{"compound": "AuBiS2", "space_group": "R-3m", "system": "-1.5% biaxial strain in the (0001) plane", "method": "DSH", "computed band gap [eV]": 1.7}
{"compound": "Na2SmAcTe4", "space_group": "P2/m, #10", "method": "r2SCAN+rVV10", "electron DOS effective mass [mₑ]": 0.71, "conduction-band effective DOS at 300 K [per cm³]": 1.5e+19, "energy separation to the next conduction band [eV]": 0.06, "hole effective mass mp* [mₑ]": 0.95, "DOS effective mass m*_DOS (holes) [mₑ]": 2.5, "Nv at 300 K [per cm³]": 1e+20}
{"compound": "Sc2CoAg", "space_group": "P4/mmm, #123", "method": "DFT (r2SCAN)", "Fermi-level density of states [per eV per atom]": 0.57}
{"compound": "CrSO4", "space_group": "Cmcm", "method": "r2SCAN+U", "mean local plus induced spin moment per Cr atom [μB]": 4}
{"compound": "CaZnAl3", "space_group": "I-4m2", "method": "DFT (r2SCAN)", "plasma energy ħω_p [eV]": 4.72, "rms Fermi velocity ⟨v_F²⟩^(1/2) [×10⁵ m/s]": 9.48, "ρ·λ [×10⁻¹⁶ Ω m²]": 22.4, "lowest plasma frequency ωp [eV]": 2.87, "maximum Drude plasma frequency [eV]": 5.42, "ρλ product along the best axis [×10⁻¹⁶ Ω m²]": 17.5}
{"compound": "NbMoTe4", "space_group": "P-6m2", "system": "gap: HSE06, wavelength: 365, period: 100, width: 30, height: 150", "method": "r2SCAN, with independent particles", "thin-film refractive index (n) at λ = 365 nm": 3.73, "optical constant k of the film at 365 nm": 1.89}
{"compound": "MnHfSb2", "space_group": "P-3m1, #164", "method": "DFT-PBEsol", "electronic density of states near the Fermi level (within about 0.4 eV) [states/eV per atom]": 0.699, "spin polarization ratio near the Fermi energy [%]": -12.04, "maximum spin magnetic moment on a single atom [μB]": 3.130}
{"compound": "K2VTe3O12", "space_group": "R-3m, #166", "method": "r2SCAN shifted to the HSE06 gap", "ordinary-ray index of refraction at a wavelength of 589 nm": 1.92, "index of refraction along c at a wavelength of 589 nm": 2.10}
{"compound": "Nb6VMo", "space_group": "I4/mmm", "method": "DFT (r2SCAN)", "shortest Nb–Mo distance [Å]": 2.79, "shortest Nb–V distance [Å]": 2.79, "Nb–Nb nearest-neighbor distance [Å]": 2.83}
{"compound": "Mg2Pt9Cu", "space_group": "P4/mmm, #123", "method": "DFT (r2SCAN)", "shear modulus [GPa]": 80.0, "modulus of elasticity in tension [GPa]": 214, "Poisson's ratio ν": 0.34, "volumetric mass density [g/cm³]": 17.3, "incompressibility K [GPa]": 217, "universal anisotropic index": 0.43}
{"compound": "YMg10Ag2", "space_group": "Fmmm, #69", "system": "(001) surface plane", "method": "DFT (r2SCAN)", "γ_surf [J m-2]": 0.9}
{"compound": "MnCu3Au2", "space_group": "Fddd, #70", "method": "DFT (r2SCAN)", "mean atomic volume [Å³ per atom]": 14}